According to DFT-r2SCAN, Ba2CuPd3Zn4 (C222) (+2% uniaxial deformation along [100]) has a lattice constant a of 6.733 Å, a lattice constant b of 10.06 Å, a lattice constant c of 6.192 Å, a density of 7.276 g/cm³, a mean distance to the nearest neighbour of 2.708 Å and a shortest distance from Pd to its first shell of neighbours of 2.547 Å.

At the r2SCAN and r2SCAN+rVV10 level, Sr4SnS5 (I4) shows a largest Pockels coefficient of 11.1 pm/V, a largest n3r of 151 pm/V and a largest n3r over the permittivity along the field of 11.6 pm/V.

At the r2SCAN+rVV10 shifted to the HSE06 gap level, C8HN4O2Rb (P21/c) shows a theoretical onset above band gap of 0.17 eV, an onset of direct absorption at 10 per μm of 2.41 eV, a direct absorption at 589 nm of 0.00 per μm and an efficiency of an ideal solar cell 0.5 μm thick by direct absorption of 11.9 %.

According to DFT-r2SCAN, Ti6C5O (C2/m) has an elastic constant (C44) of 200 GPa, an elastic constant (C55) of 200 GPa, an elastic constant (C66) of 199 GPa, an elastic constant (C15) of 2.8 GPa, an elastic constant (C25) of 2.7 GPa and an elastic constant (C35) of 2.3 GPa.

At the r2SCAN+rVV10 level, the (001) surface of Ba2SnTe2Se2 (P21/m) (ending in Ba over Te) shows an outer atoms move out from slab middle (Ba) of -0.36 Å.

At the DFT-HSE06 level, Nb2MoO8 (Cmm2) (-3.6% [010] uniaxial strain, lateral dimensions fixed) shows a theoretical smallest direct gap of 3.235 eV, an energy relative to the unstrained cell of 22.71 meV/atom and a uniaxial stress, positive in tension of -14.27 GPa.

According to PBEsol+DMFT at 600 K with U = 5.6 eV, J = 0.5 eV and a fixed double counting, paramagnetic, Fe5Co6Si (Immm) (u: 5.6, j: 0.5, double counting: fixed, bands: pbesol, kelvin: 600) has a paramagnet's gap by DMFT of 0.0 eV, a paramagnet's largest lasting local moment along one axis by DMFT of 1.68 μB and a largest instantaneous local moment along one axis by DMFT of 2.21 μB.

According to DD-RSH-CAM, F on Se's site in Cd2OSe (I-42d) has a transition level above valence band (+1/0) of 1.14 eV and a transition level below conduction band (+1/0) of 0.00 eV.